Crystal & Space group & Method & Result \\
\hline
NaCeBr$_{4}$ & C2/m, No. 12 & r2SCAN+rVV10 & spontaneous magnetization 0.058 T \\
VMnRuRh & F-43m & r2SCAN & spontaneous magnetization 1.05 T; electron spin polarisation at ε$_{F}$ 0.0 % \\
Sc$_{3}$ZrRh & C2/m, No. 12 & r2SCAN & spontaneous magnetization 0.046 T; electron spin polarisation at ε$_{F}$ 11 % \\
Nb$_{2}$MnCo$_{9}$ & P4/mmm, No. 123 & r2SCAN & spontaneous magnetization 1.07 T; electron spin polarisation at ε$_{F}$ -70 % \\
Ba$_{4}$CuZn & P4/mmm, No. 123 & r2SCAN+rVV10 & spontaneous magnetization 0.034 T; electron spin polarisation at ε$_{F}$ 4 % \\
KNaNpBr$_{6}$ & P$\bar{3}$1c, No. 163 & r2SCAN+U & spontaneous magnetization 0.10 T \\
HfRhIn & P-62m & r2SCAN & spontaneous magnetization 0.018 T; electron spin polarisation at ε$_{F}$ 4 % \\
SrAg$_{4}$Br$_{8}$ & R$\bar{3}$m, No. 166 & r2SCAN+rVV10 & spontaneous magnetization 0.059 T; electron spin polarisation at ε$_{F}$ -82 % \\
CaCePt$_{2}$As$_{2}$ & P$\bar{3}$m1, No. 164 & r2SCAN & spontaneous magnetization 0.072 T; electron spin polarisation at ε$_{F}$ 74 % \\
K3Tl3NiF8 & R-3m & r2SCAN+U & spontaneous magnetization 0.078 T \\
Sr$_{4}$InSi & C2/c, No. 15 & r2SCAN & spontaneous magnetization 0.010 T; electron spin polarisation at ε$_{F}$ -68 % \\
Ba4AgGe & C2/c & r2SCAN & spontaneous magnetization 0.009 T \\
Na$_{3}$ZnF$_{6}$ & P2$_{1}$/c, No. 14 & r2SCAN & spontaneous magnetization 0.096 T \\
Ni$_{5}$Pt$_{2}$Cu$_{2}$ & C2/m, No. 12 & r2SCAN & spontaneous magnetization 0.47 T; electron spin polarisation at ε$_{F}$ -71 % \\
NaTl$_{3}$U$_{2}$S$_{6}$ & C2/m, No. 12 & r2SCAN+rVV10 & spontaneous magnetization 0.15 T; electron spin polarisation at ε$_{F}$ 100 % \\
Ag$_{5}$ZnF$_{8}$ & I$\bar{4}$, No. 82 & r2SCAN & spontaneous magnetization 0.064 T \\